DFT results

compound  symmetry  functional  remark  result
CaTiN2  I41/amd  r²SCAN  -  unit cell volume (Z = 4) 186.9 Å³
SSeZn₂  No. 115  r²SCAN  -  volume of the unit cell 84.44 Å³; number of formula units Z 1
CaN₂Nb₂O₄Sr  No. 107  r²SCAN  -  unit cell volume (20 atoms) 279.7 Å³
dirhodium trioxide (Rh₂O₃)  No. 167  PBE+D3  -  unit cell volume (hexagonal axes, Z = 6) 319.5 Å³
BeCd₄Se₂Te₃  No. 44  PBEsol  -  volume of the conventional unit cell 584.3 Å³; number of formula units Z 2
Ta2WSi6  C222  PBE  -  unit cell volume 258.4 Å³; number of atoms in the cell 18
Ga₂Li₃  No. 166  PBEsol  doubtful  cell volume V (hexagonal axes, 15 atoms) 219.6 Å³
Li2Ba2SbBi  P-6m2  HSE06  -  volume of the unit cell (6 atoms) 195.0 Å³
Y2B  R-3m  rev-vdW-DF2  -  cell volume (hexagonal axes) 221.2 Å³; number of atoms in the cell 9
C₄Ta₇Zr  No. 156  PBEsol  -  conventional cell volume 167.1 Å³; number of formula units Z 1; volume per atom 13.92 Å³
FeLaMoO₆Sr  No. 4  r²SCAN  -  unit cell volume 249.0 Å³; number of atoms in the cell 20; volume per atom 12.45 Å³
Bi₂IrSe₅  No. 2  r²SCAN+rVV10  -  volume of the conventional unit cell 1748 Å³; number of atoms in the cell 64
BaHgPa2O7  I-4m2  r²SCAN  -  unit-cell volume (22 atoms) 384.3 Å³
CaF₄Mg  No. 123  PET-MAD-S 1.6 (machine-learned potential)  -  unit cell volume 70.12 Å³; number of formula units Z 1
As₄BaLa₄S  No. 139  r²SCAN+rVV10  -  unit cell volume (Z = 2) 601.0 Å³
GeMgNa₂Te₄  No. 121  r²SCAN  -  cell volume V 481.6 Å³; number of atoms in the cell 16; volume per atom 30.10 Å³
HSnTi₃  No. 221  r²SCAN  -  unit cell volume 72.35 Å³; number of formula units Z 1; volume per atom 14.47 Å³
AsCoV  No. 129  HSE06  -  unit cell volume (6 atoms) 76.44 Å³
HgIn₃Sr  No. 107  HSE06  -  unit cell volume (10 atoms) 281.9 Å³; volume per atom 28.19 Å³
zirconium monotelluride (ZrTe)  No. 109  PET-OMat-S (machine-learned potential)  -  unit cell volume 194.5 Å³; number of formula units Z 4
AlBiCl₆  No. 163  r²SCAN+rVV10  -  unit cell volume 424.5 Å³; number of atoms in the cell 16
CrNbO4  C2/m  r²SCAN+U  -  unit-cell volume 300.2 Å³; number of formula units Z 4
AuNa₃Pb₄  No. 111  r²SCAN+rVV10  -  cell volume V 274.8 Å³; number of formula units Z 1
NiAs-type IrSn  -  PBEsol  -  unit cell volume (Z = 2) 76.81 Å³